With DFT (LDA), we obtain for HfRuCoAl (space group F-43m) a lowest optical-branch frequency at the BZ center (negative for an imaginary mode) of 199.2 cm-1.
Calculations on tetragonal La4PTe3 (space group I4/mmm) with r2SCAN+rVV10 yield an E_f of -1.83 eV/atom.
Calculations on monoclinic Zr2IrPd (space group P21/m) with DFT-r2SCAN yield a Pd-site Vzz of 6.28 ×10²¹ V/m², an electric field gradient asymmetry η at the palladium nucleus of 0.25, an unsigned quadrupole coupling constant (QCC) of Pd of 100 MHz and a position of the highest-frequency peak in the palladium NQR spectrum of 29.7 MHz.
With r2SCAN+rVV10, we obtain for Ga–Ge–Se glass (19 at.% Ga, 47 at.% Ge and 34 at.% Se) (remark: a learned potential made the glass) a mean Born charge of Ga of 2.44 e, a mean Born charge of Ge of 0.65 e and a mean Born charge of Se of -2.16 e.
Calculations on monoclinic Li3ErY2Se6 (space group C2/m) with r2SCAN shifted to the HSE06 gap yield a refractive index at 589 nm normal to the ab plane of 2.52, a refractive index na at 589 nm of 2.66 and a real part of the refractive index for E ∥ b at 589 nm of 2.66.
Calculations on a substitutional K impurity at the B site (K_B) in hexagonal BN with r2SCAN+rVV10 with HSE06 band edges yield an unpaired-electron count n_unp at a net charge of +1 of 3, an unpaired-electron count n_unp at a net charge of 0 of 2, an unpaired-electron count n_unp at a net charge of -1 of 1 and an unpaired-electron count n_unp at a net charge of -2 of 0.00.
Calculations on cubic Y6ScTe8 (space group Fm-3m) with r2SCAN+rVV10 yield a minimum Sc–Te interatomic distance of 3.02 angstrom and a minimum Y–Te interatomic distance of 3.05 angstrom.
Calculations on the hexagonal Y5Ge3 (0001) surface (space group P63/mcm) (outermost layer half a layer of Y, subsurface Y3Ge3) with DFT-r2SCAN yield a surface formation energy of 1.19 J m-2.
With DFT-r2SCAN, we obtain for hexagonal Zr6IrBi2 (space group P-62m) an interband part of Im ε(ω) at a photon energy of 0.5 eV of 52, an interband part of Im ε(ω) at a photon energy of 0.75 eV of 39, an interband part of Im ε(ω) at a photon energy of 1 eV of 28, an interband part of Im ε(ω) at a photon energy of 1.25 eV of 29, an interband part of Im ε(ω) at a photon energy of 1.5 eV of 30 and an interband part of Im ε(ω) at a photon energy of 2 eV of 20.
With DFT-r2SCAN, we obtain for monoclinic CaRu2B2 (space group C2/c) a 4d orbital population per Ru atom (occupied states) of 7.4, a band center ε_4d − EF of occupied Ru states of -2.93 eV, a 2p orbital population per B atom (occupied states) of 2.4 and a band center ε_2p − EF of occupied B states of -3.65 eV.
With DFT-HSE06, we obtain for CdIn4P4Se (space group R3m) a theoretical lowest direct bandgap of 1.20 eV, a theoretical E_gap with SO coupling of 1.15 eV, a volumetric mass density of 4.89 g cm⁻³ and an energy above the lowest-energy combination of other phases of 15 meV per atom.
With DFT-r2SCAN, we obtain for tetragonal La2Pt4Ga3Sn (space group P-4m2) an E_f of -1.05 eV/atom.